Q: What does r2SCAN meta-GGA give for WSi in P-6m2?
A: The volume of the conventional unit cell is 29.55 Å³, the number of formula units Z is 1 and the volume per atom is 14.77 Å³.

Q: What does PET-OMat-S (machine-learned potential) give for BaLaAu2As2 in P-3m1?
A: The unit cell volume (Z = 1) is 157.6 Å³.

Q: What does r2SCAN meta-GGA give for CePoO4 in P4/mmm, #123?
A: The unit-cell volume (6 atoms) is 80.52 Å³ and the volume per atom is 13.42 Å³.

Q: What does DFT (PBEsol) give for YScAg4 in P-1, #2?
A: The unit cell volume (6 atoms) is 115.6 Å³.

Q: What does DFT (PBEsol) give for Ce2TeSeF2 in P4mm?
A: The unit-cell volume is 123.0 Å³, the number of atoms in the cell is 6 and the volume per atom is 20.50 Å³.

Q: What does DFT (PBEsol) give for TaW2MoCo2 in Fmm2?
A: The unit cell volume (24 atoms) is 337.4 Å³.

Q: What does DFT (PBEsol) give for LiAuHg4In2S8 in Pm?
A: The unit cell volume (16 atoms) is 387.1 Å³.

Q: What does r²SCAN+rVV10 give for Rb4Sr2Sb2O in I4/mmm, #139?
A: The conventional cell volume (18 atoms) is 576.7 Å³.

Task: estimate the r²SCAN+rVV10 result for HPOF2 in Pnma, #62.
Answer: unit cell volume 241.8 Å³ and number of atoms in the cell 20

Task: estimate the SevenNet-l3i5 (machine-learned potential) result for GaAl5As6 in P3m1, #156.
Answer: unit cell volume (12 atoms) 283.3 Å³ and volume per atom 23.61 Å³

Q: What does rev-vdW-DF2 give for MgO in P4/mmm?
A: The volume of the unit cell is 32.14 Å³, the number of atoms in the cell is 2 and the volume per atom is 16.07 Å³.

Task: estimate the PET-OMat-S (machine-learned potential) result for TaNb2CN2 in P3m1, #156.
Answer: cell volume V (6 atoms) 67.57 Å³